First-principles data

formula & symmetry & functional & gravimetric O2 uptake in the first step [%] \\
\hline
alpha-GeS & - & r2SCAN+rVV10 & 15.3 \\
CsCuCdSe2 & I-4m2 & r2SCAN & 1.1 \\